{"compound": "MoSn2O4", "space_group": "Pbcn, no. 60", "method": "r2SCAN+rVV10", "density [g/cm³]": 6.48, "energy above competing phases [meV/atom]": 145, "cohesive energy [eV/atom]": 5.09}
{"compound": "Cr2InBaO8", "space_group": "P-3, no. 147", "method": "r2SCAN+U", "density [g/cm³]": 4.38}
{"compound": "BeNa2B2O5", "space_group": "P21, no. 4", "method": "r2SCAN", "density [g/cm³]": 2.75, "energy above competing phases [meV/atom]": 155, "cohesive energy [eV/atom]": 5.66}
{"compound": "melt-quenched amorphous 58.7Ta2O5·33.3ZrO2·7.9SiO2", "method": "r2SCAN+rVV10", "remark": "a learned potential made the glass", "density [g/cm³]": 6.87}
{"compound": "Ni2N", "space_group": "P4/mmm, no. 123", "method": "r2SCAN+rVV10", "density [g/cm³]": 7.86, "energy above competing phases [meV/atom]": 68, "cohesive energy [eV/atom]": 4.82, "states at Fermi level [per eV per atom]": 0.66}
{"compound": "InSbTe3", "space_group": "R3m, no. 160", "method": "rev-vdW-DF2", "density [g/cm³]": 5.85, "energy above competing phases [meV/atom]": 37}
{"compound": "Ba3CrN3", "space_group": "P63/m", "method": "r2SCAN", "density [g/cm³]": 5.12, "energy above competing phases [meV/atom]": -44, "cohesive energy [eV/atom]": 4.36}
{"compound": "SnS6", "space_group": "P-1", "method": "r2SCAN+rVV10", "density [g/cm³]": 2.87, "energy above competing phases [meV/atom]": 21, "cohesive energy [eV/atom]": 3.33}
{"compound": "TiSe3", "space_group": "P21/m, no. 11", "method": "r2SCAN+D3(BJ)", "density [g/cm³]": 5.480, "mean distance to the nearest neighbour [Å]": 2.452, "lattice constant a [Å]": 5.311, "lattice constant b [Å]": 3.546, "lattice constant c [Å]": 9.246, "β of the conventional cell [°]": 97.69}
{"compound": "In9Mo2Nb", "space_group": "Fmmm, no. 69", "method": "r2SCAN", "density [g/cm³]": 8.964, "mean distance to the nearest neighbour [Å]": 2.941, "lattice constant a [Å]": 5.911, "lattice constant b [Å]": 9.303, "lattice constant c [Å]": 17.76, "mean distance from Mo to its 12 nearest neighbours [Å]": 3.066}
{"compound": "Ba2ZnO3", "space_group": "Cmc21", "method": "PBEsol", "density [g/cm³]": 6.059, "mean distance to the nearest neighbour [Å]": 2.154, "lattice constant a [Å]": 12.38, "lattice constant b [Å]": 5.894, "lattice constant c [Å]": 5.828, "mean distance from the Ba site to its 5 nearest neighbours [Å]": 2.671}
{"compound": "In3ZnPt4Sr2", "space_group": "P-4m2, no. 115", "method": "r2SCAN", "density [g/cm³]": 10}
{"compound": "SnRh4Sr2Sb3", "space_group": "P-4m2, no. 115", "method": "r2SCAN", "density [g/cm³]": 8.07}
{"compound": "Pd2CaSi2", "space_group": "I4/mmm, no. 139", "method": "r2SCANh", "density [g/cm³]": 5.93, "energy above competing phases [meV/atom]": -28}
{"compound": "melt-quenched amorphous 72.8SnO2·18.5ZnO·8.7In2O3", "method": "r2SCAN+rVV10", "remark": "a learned potential made the glass", "density [g/cm³]": 6.528, "Young's modulus [GPa]": 122.639, "mean coordination of the cations": 5.650, "mean bond length [Å]": 2.076, "formation energy [eV/atom]": -1.734}
{"compound": "Ni2CuSe6", "space_group": "Pnnm, no. 58", "method": "r2SCAN", "density [g/cm³]": 6.41, "energy above competing phases [meV/atom]": 6, "cohesive energy [eV/atom]": 3.41, "states at Fermi level [per eV per atom]": 0.26}
{"compound": "HfMnLi2O4", "space_group": "I-4m2, no. 119", "method": "r2SCAN+U", "density [g/cm³]": 6.21, "energy above competing phases [meV/atom]": 21}
{"compound": "Pt4CoNi", "space_group": "P4/nmm", "system": "2 + 2 superlattice", "method": "PBEsol", "density [g/cm³]": 18.27, "mean distance to the nearest neighbour [Å]": 2.595, "lattice constant a [Å]": 2.704, "lattice constant c [Å]": 22.33, "mean distance from Ni to its 12 nearest neighbours [Å]": 2.628, "mean distance from Co to its 12 nearest neighbours [Å]": 2.634}
{"compound": "AgNaTe", "space_group": "P63/mmc, no. 194", "method": "HSE06", "density [g/cm³]": 5.338, "mean distance to the nearest neighbour [Å]": 2.974, "lattice constant a [Å]": 4.759, "lattice constant c [Å]": 8.199, "mean distance from the Na site to its 12 nearest neighbours [Å]": 3.428}
{"compound": "amorphous Ti34La8Te58 oxide", "method": "r2SCAN+rVV10", "remark": "a learned potential made the glass", "density [g/cm³]": 5.058, "Young's modulus [GPa]": 59.581, "mean coordination of the cations": 4.727, "mean bond length [Å]": 2.010, "formation energy [eV/atom]": -2.052}
{"compound": "AgAu", "space_group": "R-3m, no. 166", "method": "PBEsol", "density [g/cm³]": 15.08, "mean distance to the nearest neighbour [Å]": 2.867, "lattice constant a [Å]": 2.867, "lattice constant c [Å]": 14.15, "shortest distance from Au to another atom [Å]": 2.867}
{"compound": "Cd8Pt4Ca3", "space_group": "Fm-3m, no. 225", "method": "r2SCAN", "density [g/cm³]": 9.63, "energy above competing phases [meV/atom]": 8, "cohesive energy [eV/atom]": 3.07, "states at Fermi level [per eV per atom]": 0.45}
{"compound": "AlTaO4", "space_group": "C2/m", "expt.": "AlTaO4 (alumotantite, Pbcn): density 7.47 g/cm³", "method": "r2SCAN", "density [g/cm³]": 6.41, "energy above competing phases [meV/atom]": 10, "cohesive energy [eV/atom]": 7.00}
{"compound": "melt-quenched amorphous 46.6Ga2O3·36.6SiO2·6.1In2O3·10.7ZnO", "method": "r2SCAN+rVV10", "remark": "a learned potential made the glass", "density [g/cm³]": 4.50}
{"compound": "Fe2Y2O5", "space_group": "P42/m, no. 84", "method": "PBEsol", "density [g/cm³]": 6.025, "mean distance to the nearest neighbour [Å]": 1.994, "lattice constant a [Å]": 6.208, "lattice constant c [Å]": 5.285, "mean distance from the Fe site to its 4 nearest neighbours [Å]": 1.904}
{"compound": "melt-quenched amorphous 78.6In2O3·21.4WO3", "method": "r2SCAN+rVV10", "remark": "a learned potential made the glass", "density [g/cm³]": 6.987, "Young's modulus [GPa]": 97.764, "mean coordination of the cations": 5.699, "mean bond length [Å]": 2.127, "formation energy [eV/atom]": -1.874}
{"compound": "Nb2MoTe4", "space_group": "P21/m", "method": "r2SCAN+rVV10", "density [g/cm³]": 7.34, "energy above competing phases [meV/atom]": 64, "cohesive energy [eV/atom]": 4.63, "states at Fermi level [per eV per atom]": 0.19}
{"compound": "W4Gd2O15", "space_group": "P-1, no. 2", "method": "r2SCAN+U+rVV10", "density [g/cm³]": 7.12, "energy above competing phases [meV/atom]": 78}
{"compound": "VAgP2Se6", "space_group": "P1, no. 1", "method": "r2SCAN+rVV10", "density [g/cm³]": 4.91, "energy above competing phases [meV/atom]": -24, "cohesive energy [eV/atom]": 3.51}
{"compound": "melt-quenched amorphous 75SnO2·16.2Al2O3·8.8In2O3", "method": "r2SCAN+rVV10", "remark": "a learned potential made the glass", "density [g/cm³]": 5.967, "Young's modulus [GPa]": 137.623, "mean coordination of the cations": 5.548, "mean bond length [Å]": 2.025, "formation energy [eV/atom]": -2.089}
{"compound": "CrMnO3", "space_group": "Cc, no. 9", "method": "r2SCAN+U", "density [g/cm³]": 5.16}
{"compound": "PtCu6O8", "space_group": "Immm, no. 71", "method": "r2SCAN", "density [g/cm³]": 6.72, "energy above competing phases [meV/atom]": 95, "cohesive energy [eV/atom]": 4.10, "states at Fermi level [per eV per atom]": 0.20}